When Rb2NiPdF6 in P4/mmm is calculated with r2SCAN+U, the ρ is 5.07 g/cc and the decomposition energy (negative if stable) is 10 meV per atom.
We ran r2SCAN+U on vanadium(III) fluoride in #191 and found that its largest local moment is 1.55 μB, its magnetisation μ0M is 0.00 T and its energy of the lowest non-ferromagnetic order relative to the ferromagnetic state is -12 meV per magnetic atom.